formula, space group, method, remark, result
TlHgCl₃, Pnma, rVV10, -, volume of the conventional unit cell (Z = 4) 549.6 Å³
MgLa₂FeO₆, R3̄, GGA-PBEsol, -, conventional cell volume (hexagonal axes) 339.0 Å³; number of formula units Z 3
Tl₂IBr, P4/mmm, SevenNet-0 (machine-learned potential), -, unit cell volume (4 atoms) 167.8 Å³; volume per atom 41.94 Å³
Mg3Ir2RhIn3, P-62m, GGA-PBEsol, -, volume of the unit cell (Z = 1) 157.3 Å³; volume per atom 17.48 Å³
rhombohedral gallium fluoride, -, LDA, -, cell volume V (hexagonal axes) 260.5 Å³; number of formula units Z 6; volume per atom 10.86 Å³
Sc8RuAg2, C2/m, r²SCAN, -, cell volume V 472.1 Å³; number of atoms in the cell 22
In2ZrI6, P21/c, r²SCAN, -, cell volume 748.6 Å³; number of atoms in the cell 18
copper(I) iodide, P3m1, PBE+D3(BJ), -, unit cell volume (Z = 6) 309.1 Å³
Er₄Ni₅Ge₆, Cmc2₁, GGA-PBE, -, cell volume 1070 Å³; number of formula units Z 4
In₅As₃O₃, Pmm2, GGA-PBEsol, -, cell volume V (11 atoms) 278.3 Å³
Ca2GaNbO6, I4/m, MACE-MPA-0+D3(BJ) (machine-learned potential), -, volume of the unit cell (Z = 2) 236.0 Å³; volume per atom 11.80 Å³
W3Mn3B4, Amm2, r²SCAN, -, unit cell volume 205.2 Å³; number of formula units Z 2
Sr₂Pb₄TeSe₅, C2/m, r²SCAN, -, cell volume V 743.7 Å³; number of atoms in the cell 24
Sn₄S₇Se, R3m, GGA-PBE, -, volume of the unit cell (hexagonal axes) 897.2 Å³; number of formula units Z 3
HfTe, I4₁md, r²SCAN, -, volume of the conventional unit cell 187.2 Å³; number of atoms in the cell 8
Ba₂Sr₂O₃, Cmm2, N12, -, volume of the unit cell 397.7 Å³; number of formula units Z 2
copper germanate, R3c, r²SCAN, -, "conventional cell volume (hexagonal axes, 30 atoms) 285.8 Å³"
La₃Co₂Sn₇, Cmmm, GGA-PBE, -, cell volume 598.6 Å³; number of atoms in the cell 24
LiRu₁₅B₂₄, P3m1, r²SCAN, -, volume of the unit cell 372.8 Å³; number of formula units Z 1; volume per atom 9.320 Å³
GdMoB₄, Pbam, r²SCAN, -, unit cell volume (Z = 4) 257.5 Å³
Ga, Cmce, GGA-PBE, -, volume of the unit cell 164.3 Å³; number of atoms in the cell 8
B2 NiGa, -, PBE0, -, conventional cell volume (Z = 1) 23.94 Å³
LiNbO3-type zinc metatitanate, R3c, HSE, -, "volume of the unit cell (hexagonal axes, 30 atoms) 307.9 Å³; volume per atom 10.26 Å³"
MgPt2Cd, P4/mmm, r²SCAN, -, cell volume 64.92 Å³; number of formula units Z 1
Ca4Pu3TiN8, R-3m, r²SCAN, -, "unit-cell volume (hexagonal axes, Z = 3) 680.2 Å³"
triiron nitride, P6₃22, r²SCAN, -, unit cell volume (8 atoms) 81.33 Å³; volume per atom 10.17 Å³
WSTe, R3m, r²SCAN+rVV10, -, cell volume (hexagonal axes) 192.2 Å³; number of formula units Z 3
C₁₄H₁₄Cl₂N₂OZn, P1̄, r²SCAN+D3(BJ), doubtful: the cell isn't fully relaxed, volume of the conventional unit cell (Z = 2) 717.4 Å³; volume per atom 10.55 Å³
ScRu₂Ga, Fm3̄m, r²SCAN, -, unit cell volume 236.6 Å³; number of atoms in the cell 16
Li, Fm-3m, PBE+D3, -, volume of the conventional unit cell 75.41 Å³; number of atoms in the cell 4
Sr₂LaTi₂O₇, Cm, r²SCAN+U, -, cell volume V (Z = 4) 631.2 Å³; volume per atom 13.15 Å³
boron monosulfide, Fmm2, rVV10, -, volume of the conventional unit cell 224.3 Å³; number of formula units Z 8; volume per atom 14.02 Å³